First-principles data

1. BaPbO3 (barium metaplumbate) (Imma, no. 74): DFT (PBE) cell volume 328.5 Å³, number of formula units Z 4, volume per atom 16.43 Å³
2. ScNbB2 (Amm2, no. 38): DFT (r2SCAN) volume of the conventional unit cell (8 atoms) 98.01 Å³
3. Ba2AgAu3 (Fmmm, no. 69): DFT (r2SCAN) volume of the unit cell 1373 Å³, number of atoms in the cell 48
4. Sr3LaCo2O8 (Cm, no. 8): r2SCAN+U unit cell volume (28 atoms) 363.7 Å³
5. Ag2GeSiTe4 (Aem2, no. 39): MACE-MPA-0 (machine-learned potential) volume of the unit cell 1064 Å³, number of formula units Z 4
6. L12 Pt3In: DFT (PBE) unit-cell volume (4 atoms) 66.28 Å³
7. Pt4Zn3Ge5 (P-4m2): DFT (r2SCAN) cell volume V 211.8 Å³, number of formula units Z 1
8. K11Bi5O12 (P1, no. 1): r2SCAN+rVV10 cell volume V (Z = 1) 586.6 Å³
9. ZrTiNbAs (I-4, no. 82): DFT (r2SCAN) unit cell volume 581.8 Å³, number of atoms in the cell 32
10. BaIn4Te7 (Pmn21, no. 31): r2SCAN+rVV10 volume of the conventional unit cell 891.8 Å³, number of atoms in the cell 24
11. diamond (carbon): DFT (LDA) conventional cell volume (8 atoms) 44.08 Å³
12. V5MoFe2 (I4/mmm, no. 139): DFT (r2SCAN) volume of the conventional unit cell 210.1 Å³, number of atoms in the cell 16, volume per atom 13.13 Å³
13. TiRuO4 (P2/c, no. 13): DFT (r2SCAN) cell volume 124.7 Å³, number of formula units Z 2, volume per atom 10.39 Å³
14. Dy15H4O15F11 (Cm, no. 8): DFT (r2SCAN) volume of the unit cell (Z = 2) 1156 Å³
15. Ce4CuIn3 (P4/mmm, no. 123): DFT (PBEsol) unit cell volume 186.4 Å³, number of atoms in the cell 8
16. Ba4Mg5La (P4/mmm): DFT (r2SCAN) unit cell volume 396.4 Å³, number of atoms in the cell 10
17. Al7PAs4Sb2 (R3m, no. 160): BEEF-vdW unit cell volume (hexagonal axes, 42 atoms) 1055 Å³
18. NaCl-type chromium monocarbide: DFT (PBEsol) conventional cell volume (8 atoms) 65.59 Å³
19. TbPt2Al (Pnma, no. 62): DFT (r2SCAN) unit cell volume 296.5 Å³, number of atoms in the cell 16, volume per atom 18.53 Å³
20. MgPb3S4 (P3m1, no. 156): DFT (LDA) unit-cell volume 234.2 Å³, number of formula units Z 1
21. Ta2V3Fe (R-3m, no. 166): DFT (LDA) cell volume V (hexagonal axes) 247.2 Å³, number of atoms in the cell 18, volume per atom 13.73 Å³
22. SrInO(OH)3 (P1, no. 1): DFT (PBEsol) unit cell volume (Z = 1) 102.8 Å³
23. HfGeSi2O8 (Pmm2, no. 25): r2SCAN+rVV10 volume of the conventional unit cell (Z = 1) 123.4 Å³, volume per atom 10.29 Å³
24. HfNi3 (Pm-3m, no. 221): SOGGA cell volume V 49.25 Å³, number of atoms in the cell 4, volume per atom 12.31 Å³